{"formula": "monoclinic K2Ge3Br8", "sg": "C2/m, monoclinic", "xc": "r2SCAN+rVV10 shifted to the HSE06 gap", "static index of refraction (electronic only)": 2.09, "ε∞": 4.35, "refractive index at 589 nm": 2.19, "birefringence Δn at long wavelengths": 0.047, "Δn at 589 nm": 0.061, "V-number": 14}
{"formula": "orthorhombic BaNO3Cl", "sg": "Pnma, orthorhombic", "case": "potassium replacing barium", "xc": "r2SCAN with HSE06 band edges", "remark": "further charges may be stable", "E_ZPL (electron capture, initial charge 0) [eV]": 3.10, "lattice relaxation energy for electron capture by the 0 charge state [eV]": 1.64, "average phonon energy for electron capture in charge state 0 [meV]": 30, "lower limit of the Huang-Rhys parameter for electron capture at q = 0": 55.0, "classical barrier for electron capture by multiphonon emission at a center of charge 0 [eV]": 0.33, "photoluminescence peak energy for radiative recombination of a conduction-band electron with the defect in charge state 0 [eV]": 1.46}
{"formula": "tetragonal Ir4FeY2Ge3", "sg": "P-4m2, tetragonal", "xc": "r2SCAN", "Ir–Ge nearest-neighbor distance [angstrom]": 2.41, "Fe–Ir nearest-neighbor distance [angstrom]": 2.47, "Y–Ge nearest-neighbor distance [angstrom]": 3.16}
{"formula": "triclinic C14H32Gd2O28", "sg": "P-1, triclinic", "xc": "r2SCAN+rVV10", "E_above_hull [meV per atom]": 91, "cohesive energy Ec [eV/atom]": 4.68, "calculated density [g cm⁻³]": 2.46}
{"formula": "AuCrSe4", "sg": "P2/m", "case": "at 300 K", "xc": "r2SCAN", "50% quantile of the κL-weighted phonon frequency distribution for a 100 nm grain size [cm^-1]": 64, "90% quantile of the κL-weighted phonon frequency distribution for a 100 nm grain size [cm^-1]": 108}
{"formula": "tetragonal SnNi6Zr", "sg": "P4/mmm, tetragonal", "xc": "r2SCAN", "ε1 at 633 nm": -12, "imaginary part of the dielectric function at 633 nm": 24}
{"formula": "tetragonal Al2Ga2Yb", "sg": "I4/mmm, tetragonal", "xc": "r2SCAN", "cell volume per atom [A^3/atom]": 19.1}
{"formula": "tetragonal Sr4PBiO", "sg": "I4mm, tetragonal", "xc": "PBEsol", "lowest ω_opt(Γ) (< 0 if imaginary) [cm^-1]": 55.67}
{"formula": "orthorhombic Cd2La2Ge", "sg": "Cmcm, orthorhombic", "xc": "PBEsol", "cell volume per atom [A^3/atom]": 27.2}
{"formula": "majindeite (Mo3Mg2O8)", "case": "molybdenum monovacancy", "xc": "r2SCAN with HSE06 band edges", "unpaired electron number in the q = +2 state": 0.00, "unpaired electron number in the q = +1 state": 1, "unpaired electron number in the q = 0 state": 0.00, "unpaired electron number in the q = -1 state": 1, "unpaired electron number in the q = -2 state": 0.00}
{"formula": "cubic CoFe", "sg": "Fd-3m, cubic", "case": "at 600 K", "xc": "r2SCAN", "remark": "metallic, and in good metals electrons carry most of the heat; by PBEsol, their part is 270 W/(m K) at 300 K; the lattice part leaves out scattering by electrons, so may be too high", "phononic part of the thermal conductivity [W/mK]": 29, "lattice contribution to thermal conductivity in the isotopically pure limit [W/mK]": 29, "κ_lat (grain size 100 nm) [W/mK]": 23, "thermal diffusivity of the lattice [mm²/s]": 8.1, "isochoric heat capacity per unit volume [MJ/(m³ K)]": 3.56, "heat-capacity-weighted phonon–phonon linewidth in per cent of frequency": 0.63}
{"formula": "TiNbVAl", "sg": "F-43m", "xc": "r2SCAN", "interband contribution to ε2 at 0.5 eV": 13, "interband contribution to ε2 at 0.75 eV": 19, "interband contribution to ε2 at 1 eV": 23, "interband contribution to ε2 at 1.25 eV": 33, "interband contribution to ε2 at 1.5 eV": 32, "interband contribution to ε2 at 2 eV": 30}